When the Y-In compound Y5In [P4/mmm, no. 123] is calculated with r²SCAN, the reflectance dip wavelength is 520 nm and the reflectivity at the dip wavelength is 45 %.

When the (11-1) surface plane of copper scandium oxide (Cu2ScO4) [C2/c, no. 15] (outermost layer O, subsurface ScO, from the bulk band edges) is calculated with HSE06, the VBM depth below vacuum is 6.75 eV.

When the Sc-Ti-Co compound ScTiCo2 [P4/mmm, no. 123] is calculated with r²SCAN, the size of the Ti NMR quadrupolar coupling C_Q is 4.43 MHz, the highest NQR transition frequency for Ti is 0.950 MHz, the V_zz at the Co nucleus is 0.26 ×10²¹ V/m², the η of the EFG at Co is 0.93, the size of the Co NMR quadrupolar coupling C_Q is 2.65 MHz and the highest NQR transition frequency for Co is 0.516 MHz.

When the Ca-Rh-Ga compound CaRh2Ga3 [Cmcm, no. 63] is calculated with r²SCAN, the elastic stiffness C11 is 111 GPa, the elastic stiffness C12 is 72.9 GPa, the elastic stiffness C13 is 54.0 GPa, the elastic stiffness C22 is 161 GPa, the elastic stiffness C23 is 81.2 GPa and the elastic stiffness C33 is 232 GPa.

We ran r²SCAN on Ca2TiRh5B2 [P4/mbm] and found that its size of the Ti NMR quadrupolar coupling C_Q is 10.4 MHz, its highest NQR transition frequency for Ti is 2.23 MHz, its V_zz at the B nucleus is 0.06 ×10²¹ V/m², its η of the EFG at B is 0.60, its size of the B NMR quadrupolar coupling C_Q is 0.062 MHz and its highest NQR transition frequency for B is 0.033 MHz.

When CrO(SeO4) [P-1] is calculated with HSE06, the computed band gap is 1.07 eV.

When conduction electrons in PdBiSbO6 [P-31c, no. 163] is calculated with r2SCAN + spin-orbit coupling (remark: The undoped crystal's own electrons and holes change the coefficient by 10 μV/K or more up to 10¹⁸ per cm³ at 900 K, and the second set's often at heavier doping and lower temperature too. Those values hang on the gap, and on giving electrons and holes the same relaxation time. r2SCAN usually makes a gap too narrow. HSE06 gives these bands a gap of 2.10 eV), the Seebeck coefficient S at T = 900 K and doping concentration 1e+18 cm⁻³ is -736 μV/K, the Seebeck coefficient S at T = 900 K and doping concentration 1e+19 cm⁻³ is -578 μV/K, the Seebeck coefficient S at T = 900 K and doping concentration 1e+20 cm⁻³ is -380 μV/K and the Seebeck coefficient S at T = 900 K and doping concentration 1e+21 cm⁻³ is -178 μV/K.

When Ba2TbNbO6 [I4/m] is calculated with r²SCAN, the high-frequency edge of the phonon DOS is 797 cm⁻¹, the mean phonon frequency is 273 cm⁻¹, the Debye temperature from the first moment of the phonon density of states is 525 K, the width of the widest forbidden frequency range between phonon bands is 133 cm⁻¹, the vibrational energy at 0 K is 50.8 meV/atom and the specific heat capacity at constant volume c_V (T = 298 K) is 0.336 J/g·K.

When Al4NbGa3 [I4/mmm] is calculated with PBEsol+DMFT, the largest screened d-shell local moment in the paramagnetic phase is 0.131 μ_B, the max. instantaneous d moment is 1.713 μ_B and the quasiparticle mass enhancement is 1.059.

We ran r²SCAN on the La-Al-Sn compound La2Al3Sn [Pmm2, no. 25] and found that its volume per atom is 26.3 Å^3/atom.

We ran r2SCAN+rVV10 on aluminum hafnium vanadium oxide (AlHfVO6) [Pna2_1, no. 33] and found that its magnetic moment is 0.00 μ_B/atom.

When the In_Ga–Cd_Ga pair in alpha-GaN is calculated with HSE06, the spin magnetic moment in the +1 charge state is 2 μ_B, the spin magnetic moment in the 0 charge state is 1 μ_B and the spin magnetic moment in the -1 charge state is 0 μ_B.

When molybdenum aluminum germanide (Mo3Al4Ge2) [C2, no. 5] is calculated with r²SCAN, the unscreened free-electron (Drude) plasma energy is 2.53 eV, the smallest principal Drude plasma energy ħω_p is 1.99 eV, the lowest plasmon excitation energy is 19.66 eV, the α_s (opaque sample) is 53 %, the luminous transmittance of a 10 nm thick film is 30 % and the width of the hyperbolic frequency range is 0.00 eV.

When SbSeI [P2_1/m, no. 11] is calculated with r2SCAN+rVV10 shifted to the HSE06 gap, the n at 589 nm along the indicatrix axis 19° from the crystallographic c axis is 3.52, the principal refractive index at 589 nm (17° from a) is 3.96 and the refractive index along the b axis at 589 nm is 4.61.

When Ta5Ru [C2/m] is calculated with optB88-vdW, the computed band gap is 0.00 eV.

When cesium manganese hydride (Cs3MnH5) [I4/mcm, no. 140] is calculated with r²SCAN, the high-frequency edge of the phonon DOS is 1378 cm⁻¹, the mean phonon frequency is 420 cm⁻¹, the Debye temperature from the first moment of the phonon density of states is 805 K, the width of the widest forbidden frequency range between phonon bands is 626 cm⁻¹, the vibrational energy at 0 K is 78.1 meV/atom and the specific heat capacity at constant volume c_V (T = 298 K) is 0.350 J/g·K.

We ran r²SCAN on BeSnAsP [I212121] and found that its valence-band separation E_v1 − E_v2 is 0.08 eV.

We ran r2SCAN+rVV10 on CaI2·2H2O [C2/m, no. 12] and found that its computed band gap is 4.60 eV.

When tantalum boride (Ta8B11) [Imm2, no. 44] is calculated with r²SCAN, the plasma frequency ω_p is 4.16 eV, the root-mean-square Fermi velocity is 5.47 ×10⁵ m/s, the λ × ρ_0 is 16.5 ×10⁻¹⁶ Ω m², the minimum plasma energy ħω_p is 3.82 eV, the highest plasma frequency ω_p in any direction is 4.53 eV and the electrical resistivity times electron mean free path (ρ·λ) for transport along the best axis is 13.7 ×10⁻¹⁶ Ω m².

We ran r2SCAN+DMFT at 600 K with a fixed double counting on iron gallium germanide (Fe3GaGe2) [P6/mmm, no. 191] and found that its magnetic-ion PDOS normalized to the total DOS at the poorer DMFT gap edge (0 when the gap is absent or determined by a wide band) is 0.00 %.

We ran OFR2 on aluminum gallium tin sulfide (AlGa3Sn4S4) [Pm, no. 6] (remark: doubtful: the cell's symmetry or starting geometry may have kept it from a lower structure) and found that its near-Fermi-level density of states (DOS, window half-width ≈ 0.4 eV) is 0.346 states/eV per atom.

We ran a dielectric-dependent hybrid + spin-orbit coupling on the junction between β-(Al0.125Ga0.875)2O3 and β-Al0.75In0.25GaO3, (010) orientation, at the in-plane lattice constant of β-(Al0.125Ga0.875)2O3 (remark: this method failed a lab check: barrier for holes) and found that its VBO (β-(Al0.125Ga0.875)2O3 relative to β-Al0.75In0.25GaO3) is 0.024 eV.

We ran r2SCAN+rVV10 on Sr3SbAs [P2_1/c, no. 14] and found that its hole effective mass along the b axis is 0.74 m_0, its hole effective mass at 4° from the c axis is 2.7 m_0 and its hole effective mass at 4° from the a* axis is 8.7 m_0.

We ran r2SCAN+rVV10 on a-Ge44Ag21Te35 (remark: a learned potential made the glass; its conductivities tend to be high) and found that its κ_min (Cahill-Pohl, 300 K) is 0.38 W/(m K), its κ_min (Cahill-Pohl, high-T limit) is 0.39 W/(m K), its v_L is 3.02 km s⁻¹ and its transverse sound speed c_T is 1.59 km s⁻¹.